Computed values

Within r2SCAN+U shifted to the HSE06 gap, orthorhombic Li₂NiF₄ in Imma is found to have an onset of direct absorption at 1 per μm of 6.45 eV, a calculated onset above band gap of 0.10 eV, an onset of direct absorption at 10 per μm of 8.20 eV, a direct absorption at 589 nm of 0.00 per μm and an efficiency of an ideal solar cell 0.5 μm thick by direct absorption of 0.0 %.

Within r2SCAN+U+rVV10 shifted to the HSE06 gap, triclinic Cr(NH₃)₃Br₃ in P-1 is found to have an onset of direct absorption at 1 per μm of 3.60 eV, a calculated onset above band gap of 0.15 eV, an onset of direct absorption at 10 per μm of 4.01 eV, a direct absorption at 589 nm of 0.00 per μm and an efficiency of an ideal solar cell 0.5 μm thick by direct absorption of 0.7 %.

monoclinic TmI₃ in C2/m was studied in r2SCAN+rVV10 shifted to the HSE06 gap (remark: 4f levels left out), where its onset of direct absorption at 1 per μm equals 4.08 eV, its calculated onset above band gap equals 0.44 eV, its onset of direct absorption at 10 per μm equals 4.26 eV, its direct absorption at 589 nm equals 0.00 per μm and its efficiency of an ideal solar cell 0.5 μm thick by direct absorption equals 0.0 %.

Within r2SCAN shifted to the HSE06 gap, monoclinic RbCO₃ in C2/c is found to have an onset of direct absorption at 1 per μm of 6.82 eV, a calculated onset above band gap of 0.01 eV, an onset of direct absorption at 10 per μm of 6.84 eV, a direct absorption at 589 nm of 0.00 per μm and an efficiency of an ideal solar cell 0.5 μm thick by direct absorption of 0.0 %.

orthorhombic BiCdFeO₄ in Cmcm was studied in r2SCAN+U shifted to the HSE06 gap, where its onset of direct absorption at 1 per μm equals 3.13 eV, its calculated onset above band gap equals 0.27 eV, its onset of direct absorption at 10 per μm equals 3.35 eV, its direct absorption at 589 nm equals 0.00 per μm and its efficiency of an ideal solar cell 0.5 μm thick by direct absorption equals 3.7 %.

Within r2SCAN shifted to the HSE06 gap, orthorhombic HgV₂O₆ in Pbca is found to have an onset of direct absorption at 1 per μm of 3.45 eV, a calculated onset above band gap of 0.06 eV, an onset of direct absorption at 10 per μm of 3.77 eV, a direct absorption at 589 nm of 0.00 per μm and an efficiency of an ideal solar cell 0.5 μm thick by direct absorption of 1.5 %.

rhombohedral MgGeBr₄ in R-3m was studied in r2SCAN+rVV10 shifted to the HSE06 gap, where its onset of direct absorption at 1 per μm equals 3.47 eV, its calculated onset above band gap equals 0.29 eV, its onset of direct absorption at 10 per μm equals 3.82 eV, its direct absorption at 589 nm equals 0.00 per μm and its efficiency of an ideal solar cell 0.5 μm thick by direct absorption equals 1.3 %.

trigonal LiPdIO₆ in P-31c was studied in r2SCAN shifted to the HSE06 gap, where its onset of direct absorption at 1 per μm equals 3.44 eV, its calculated onset above band gap equals 0.06 eV, its onset of direct absorption at 10 per μm equals 3.72 eV, its direct absorption at 589 nm equals 0.00 per μm and its efficiency of an ideal solar cell 0.5 μm thick by direct absorption equals 1.5 %.

Within r2SCAN shifted to the HSE06 gap, monoclinic Na₃Ca₂US₆ in C2/m is found to have an onset of direct absorption at 1 per μm of 3.64 eV, a calculated onset above band gap of 0.64 eV, an onset of direct absorption at 10 per μm of 3.82 eV, a direct absorption at 589 nm of 0.00 per μm and an efficiency of an ideal solar cell 0.5 μm thick by direct absorption of 1.5 %.

Within r2SCAN+rVV10 shifted to the HSE06 gap, C12H8CdI2N4O in P21 is found to have an onset of direct absorption at 1 per μm of 2.95 eV, a calculated onset above band gap of 0.10 eV, an onset of direct absorption at 10 per μm of 3.86 eV, a direct absorption at 589 nm of 0.00 per μm and an efficiency of an ideal solar cell 0.5 μm thick by direct absorption of 4.7 %.

Within r2SCAN+U shifted to the HSE06 gap, NaFeO2 in P41212 is found to have an onset of direct absorption at 1 per μm of 4.65 eV, a calculated onset above band gap of 0.11 eV, an onset of direct absorption at 10 per μm of 4.74 eV, a direct absorption at 589 nm of 0.00 per μm and an efficiency of an ideal solar cell 0.5 μm thick by direct absorption of 0.0 %.

monoclinic C₆H₁₆Cu₂F₄N₂O₆P₂ in P2₁/c was studied in r2SCAN+rVV10 shifted to the HSE06 gap, where its onset of direct absorption at 1 per μm equals 4.99 eV, its calculated onset above band gap equals 0.38 eV, its onset of direct absorption at 10 per μm equals 5.69 eV, its direct absorption at 589 nm equals 0.00 per μm and its efficiency of an ideal solar cell 0.5 μm thick by direct absorption equals 0.0 %.

Within r2SCAN+U shifted to the HSE06 gap, triclinic MnInF₆ in P-1 is found to have an onset of direct absorption at 1 per μm of 3.46 eV, a calculated onset above band gap of 0.26 eV, an onset of direct absorption at 10 per μm of 5.91 eV, a direct absorption at 589 nm of 0.00 per μm and an efficiency of an ideal solar cell 0.5 μm thick by direct absorption of 1.2 %.

Na4GeS4 in P-421c was studied in r2SCAN shifted to the HSE06 gap, where its onset of direct absorption at 1 per μm equals 3.91 eV, its calculated onset above band gap equals 0.36 eV, its onset of direct absorption at 10 per μm equals 4.32 eV, its direct absorption at 589 nm equals 0.00 per μm and its efficiency of an ideal solar cell 0.5 μm thick by direct absorption equals 0.4 %.

Within r2SCAN+U shifted to the HSE06 gap, NiSnF4 in C2/c is found to have an onset of direct absorption at 1 per μm of 4.99 eV, a calculated onset above band gap of 0.09 eV, an onset of direct absorption at 10 per μm of 5.27 eV, a direct absorption at 589 nm of 0.00 per μm and an efficiency of an ideal solar cell 0.5 μm thick by direct absorption of 0.0 %.

tetragonal Na₃CuO₃ in P4₂/mnm was studied in r2SCAN shifted to the HSE06 gap, where its onset of direct absorption at 1 per μm equals 2.78 eV, its calculated onset above band gap equals 0.00 eV, its onset of direct absorption at 10 per μm equals 2.82 eV, its direct absorption at 589 nm equals 0.00 per μm and its efficiency of an ideal solar cell 0.5 μm thick by direct absorption equals 7.4 %.